First-principles data

Formula; Space group; Method; Volume of the unit cell [Å³]; Number of formula units Z; Volume per atom [Å³]
Bi2O6Sr; P-31m, trigonal; optB86b-vdW; 145.5; 1; 16.17